crystal & symmetry & theory & result \\
\hline
C2 Ca1 Cr1 Mn1 & I-4m2, #119 & DFT-r2SCAN & T$_{MF}$ 934 K; Weiss constant θ 908 K; magnon energy bandwidth 433 meV \\
Br9 Mn2 Na1 Rb3 & P-3m1, #164 & DFT-r2SCAN & T$_{MF}$ 481 K; Weiss constant θ 481 K; magnon energy bandwidth 93 meV \\
Br8 H2 Os1 Rb1 & P-1, #2 & r²SCAN+rVV10 & T$_{MF}$ 89 K; Weiss constant θ -139 K; magnon energy bandwidth 20 meV; maximum magnon velocity 17 km/s \\
C$_{14}$H$_{14}$MnN$_{4}$O$_{4}$ & Iba2, #45 & r²SCAN+rVV10 & T$_{MF}$ 30 K; Weiss constant θ -31 K; magnon energy bandwidth 3.0 meV; maximum magnon velocity 1.5 km/s; spin-wave velocity along the slowest direction 0.12 km/s \\
Pd1 V5 W4 & P4/mmm, #123 & DFT-r2SCAN & T$_{MF}$ 179 K; Weiss constant θ 179 K; magnon energy bandwidth 198 meV \\
Fe2 I8 Li1 Rb1 & P-3, #147 & r²SCAN+U+rVV10 & T$_{MF}$ 32 K; Weiss constant θ -96 K \\
Co2 Rh1 Ta1 & P4/mmm, #123 & DFT-r2SCAN & T$_{MF}$ 620 K; Weiss constant θ 620 K; magnon energy bandwidth 599 meV \\
Co1 F6 Rh1 & C2, #5 & r²SCAN+U & T$_{MF}$ 118 K; Weiss constant θ 59 K \\